First-principles data

Q: What does DFT (r2SCAN) give for Ru3Ir (P63/mmc)?
A: The V$_{zz}$(Ru) is -0.64 ×10²¹ V/m², the absolute value of eQV_zz/h at the ruthenium nucleus is 7.17 MHz and the highest NQR transition frequency for Ru is 2.07 MHz.

Task: estimate the DFT (r2SCAN) result for Ta$_{5}$GaSi$_{2}$ (I4/mcm, tetragonal).
Answer: V$_{zz}$(Ga) 2.96 ×10²¹ V/m², asymmetry parameter η of the Ga EFG tensor 0.00, absolute value of eQV_zz/h at the gallium nucleus 12.2 MHz, highest NQR transition frequency for Ga 6.11 MHz, V$_{zz}$(Si) 2.36 ×10²¹ V/m² and asymmetry parameter η of the Si EFG tensor 0.38

Q: What does DFT (r2SCAN) give for CaPtGe$_{2}$ (Cmcm, orthorhombic)?
A: The V$_{zz}$(Ca) is 1.69 ×10²¹ V/m², the asymmetry parameter η of the Ca EFG tensor is 0.08, the absolute value of eQV_zz/h at the calcium nucleus is 1.67 MHz and the highest NQR transition frequency for Ca is 0.358 MHz.

Task: estimate the r²SCAN+rVV10 result for La$_{3}$RuBr$_{3}$ (I4$_{1}$32, cubic).
Answer: V$_{zz}$(La) 3.47 ×10²¹ V/m², asymmetry parameter η of the La EFG tensor 0.55, absolute value of eQV_zz/h at the lanthanum nucleus 17.3 MHz, highest NQR transition frequency for La 3.59 MHz, V$_{zz}$(Ru) -6.99 ×10²¹ V/m² and asymmetry parameter η of the Ru EFG tensor 0.00

Task: estimate the DFT (r2SCAN) result for V6FeCo (I4/mmm).
Answer: V$_{zz}$(Fe) -3.48 ×10²¹ V/m², asymmetry parameter η of the Fe EFG tensor 0.00, V$_{zz}$(Co) -3.36 ×10²¹ V/m², asymmetry parameter η of the Co EFG tensor 0.00, absolute value of eQV_zz/h at the cobalt nucleus 34.2 MHz and highest NQR transition frequency for Co 7.32 MHz

Q: What does r²SCAN+rVV10 give for NbBS (P$\bar{3}$m1, trigonal)?
A: The V$_{zz}$(Nb) is -3.91 ×10²¹ V/m², the asymmetry parameter η of the Nb EFG tensor is 0.00, the absolute value of eQV_zz/h at the niobium nucleus is 30.2 MHz, the highest NQR transition frequency for Nb is 5.04 MHz, the V$_{zz}$(B) is -0.26 ×10²¹ V/m² and the asymmetry parameter η of the B EFG tensor is 0.00.

Task: estimate the DFT (r2SCAN) result for Mg2Ag7Sn2Sb (Cmmm).
Answer: V$_{zz}$(Sb) -4.97 ×10²¹ V/m², asymmetry parameter η of the Sb EFG tensor 0.34, absolute value of eQV_zz/h at the antimony nucleus 65.3 MHz and highest NQR transition frequency for Sb 19.2 MHz

Q: What does DFT (r2SCAN) give for K2Zr(AsO4)2 (P-3)?
A: The V$_{zz}$(K) is -2.47 ×10²¹ V/m², the asymmetry parameter η of the K EFG tensor is 0.00, the absolute value of eQV_zz/h at the potassium nucleus is 3.60 MHz, the highest NQR transition frequency for K is 1.80 MHz, the V$_{zz}$(Zr) is -0.79 ×10²¹ V/m² and the asymmetry parameter η of the Zr EFG tensor is 0.00.

Task: estimate the DFT (r2SCAN) result for PuB$_{6}$ (Pm$\bar{3}$m, cubic).
Answer: V$_{zz}$(B) -1.18 ×10²¹ V/m², asymmetry parameter η of the B EFG tensor 0.00, absolute value of eQV_zz/h at the boron nucleus 1.16 MHz and highest NQR transition frequency for B 0.580 MHz

Task: estimate the DFT (r2SCAN) result for NdScGe (I4/mmm, tetragonal).
Answer: V$_{zz}$(Sc) 1.21 ×10²¹ V/m², asymmetry parameter η of the Sc EFG tensor 0.92, absolute value of eQV_zz/h at the scandium nucleus 6.41 MHz, highest NQR transition frequency for Sc 1.25 MHz, V$_{zz}$(Ge) -0.78 ×10²¹ V/m² and asymmetry parameter η of the Ge EFG tensor 0.00

Q: What does r²SCAN+rVV10 give for AgBr$_{2}$Cl$_{6}$ (C2/c, monoclinic)?
A: The V$_{zz}$(Ag) is -1.11 ×10²¹ V/m², the asymmetry parameter η of the Ag EFG tensor is 0.78, the V$_{zz}$(Br) is 120 ×10²¹ V/m², the asymmetry parameter η of the Br EFG tensor is 0.19, the absolute value of eQV_zz/h at the bromine nucleus is 895 MHz and the highest NQR transition frequency for Br is 450 MHz.

Q: What does r²SCAN+U+rVV10 give for FeSnF$_{6}$·6H$_{2}$O (R$\bar{3}$, rhombohedral)?
A: The V$_{zz}$(Fe) is -20.7 ×10²¹ V/m², the asymmetry parameter η of the Fe EFG tensor is 0.00, the V$_{zz}$(Sn) is -0.41 ×10²¹ V/m², the asymmetry parameter η of the Sn EFG tensor is 0.00, the V$_{zz}$(O) is -14.7 ×10²¹ V/m² and the asymmetry parameter η of the O EFG tensor is 0.67.

Q: What does r²SCAN+rVV10 give for Cs$_{4}$ZnS$_{3}$ (P2$_{1}$/c, monoclinic)?
A: The V$_{zz}$(Zn) is 15.9 ×10²¹ V/m², the asymmetry parameter η of the Zn EFG tensor is 0.04, the absolute value of eQV_zz/h at the zinc nucleus is 46.9 MHz and the highest NQR transition frequency for Zn is 14.1 MHz.

Task: estimate the r²SCAN+U result for Ni$_{2}$Mn$_{3}$V(PO$_{4}$)$_{6}$ (P1, triclinic).
Answer: V$_{zz}$(V) -10.6 ×10²¹ V/m², asymmetry parameter η of the V EFG tensor 0.24, absolute value of eQV_zz/h at the vanadium nucleus 13.3 MHz and highest NQR transition frequency for V 2.83 MHz

Task: estimate the r²SCAN+rVV10 result for Tl3Y3TiS8 (R-3m).
Answer: V$_{zz}$(Tl) -9.93 ×10²¹ V/m², asymmetry parameter η of the Tl EFG tensor 0.18, V$_{zz}$(Y) 3.38 ×10²¹ V/m², asymmetry parameter η of the Y EFG tensor 0.26, V$_{zz}$(Ti) -0.40 ×10²¹ V/m² and asymmetry parameter η of the Ti EFG tensor 0.00

Task: estimate the DFT (r2SCAN) result for Zr$_{2}$TiNi$_{3}$PdAs$_{4}$ (Pm, monoclinic).
Answer: V$_{zz}$(Ti) -2.02 ×10²¹ V/m², asymmetry parameter η of the Ti EFG tensor 0.38, absolute value of eQV_zz/h at the titanium nucleus 12.1 MHz and highest NQR transition frequency for Ti 2.54 MHz

Task: estimate the DFT (r2SCAN) result for Sr$_{2}$In$_{3}$Sn$_{2}$ (C2/m, monoclinic).
Answer: V$_{zz}$(Sr) 2.18 ×10²¹ V/m², asymmetry parameter η of the Sr EFG tensor 0.66, absolute value of eQV_zz/h at the strontium nucleus 16.1 MHz, highest NQR transition frequency for Sr 2.58 MHz, V$_{zz}$(Sn) -6.53 ×10²¹ V/m² and asymmetry parameter η of the Sn EFG tensor 0.80

Q: What does r²SCAN+U give for K$_{2}$Zn$_{4}$Mn$_{2}$Si$_{4}$O$_{15}$ (Imm2, orthorhombic)?
A: The V$_{zz}$(K) is -2.67 ×10²¹ V/m², the asymmetry parameter η of the K EFG tensor is 0.46, the absolute value of eQV_zz/h at the potassium nucleus is 3.90 MHz, the highest NQR transition frequency for K is 2.02 MHz, the V$_{zz}$(Zn) is -4.14 ×10²¹ V/m² and the asymmetry parameter η of the Zn EFG tensor is 0.41.

Q: What does DFT (r2SCAN) give for CdTcF$_{6}$ (R$\bar{3}$, rhombohedral)?
A: The V$_{zz}$(F) is 12.4 ×10²¹ V/m² and the asymmetry parameter η of the F EFG tensor is 0.24.

Task: estimate the r²SCAN+U result for K$_{3}$Ni(CO$_{3}$)(PO$_{4}$) (Pmmn, orthorhombic).
Answer: V$_{zz}$(P) -0.84 ×10²¹ V/m² and asymmetry parameter η of the P EFG tensor 0.17

Q: What does DFT (r2SCAN) give for La$_{2}$Co$_{4}$GaGe$_{3}$ (P$\bar{4}$m2, tetragonal)?
A: The V$_{zz}$(La) is 3.60 ×10²¹ V/m², the asymmetry parameter η of the La EFG tensor is 0.41, the absolute value of eQV_zz/h at the lanthanum nucleus is 18.0 MHz, the highest NQR transition frequency for La is 3.78 MHz, the V$_{zz}$(Ga) is -6.01 ×10²¹ V/m² and the asymmetry parameter η of the Ga EFG tensor is 0.04.

Task: estimate the DFT (r2SCAN) result for Pd$_{8}$SnTe$_{2}$ (C2/m, monoclinic).
Answer: V$_{zz}$(Sn) -6.02 ×10²¹ V/m², asymmetry parameter η of the Sn EFG tensor 0.45, V$_{zz}$(Te) -6.57 ×10²¹ V/m² and asymmetry parameter η of the Te EFG tensor 0.54

Q: What does DFT (r2SCAN) give for MgNi$_{9}$In$_{2}$ (R$\bar{3}$m, rhombohedral)?
A: The V$_{zz}$(Mg) is 1.58 ×10²¹ V/m², the asymmetry parameter η of the Mg EFG tensor is 0.00, the absolute value of eQV_zz/h at the magnesium nucleus is 7.58 MHz, the highest NQR transition frequency for Mg is 2.27 MHz, the V$_{zz}$(In) is 4.56 ×10²¹ V/m² and the asymmetry parameter η of the In EFG tensor is 0.00.

Task: estimate the DFT (r2SCAN) result for LaCuGa2Al (I-4m2).
Answer: V$_{zz}$(Al) -1.59 ×10²¹ V/m², asymmetry parameter η of the Al EFG tensor 0.00, absolute value of eQV_zz/h at the aluminum nucleus 5.63 MHz and highest NQR transition frequency for Al 1.69 MHz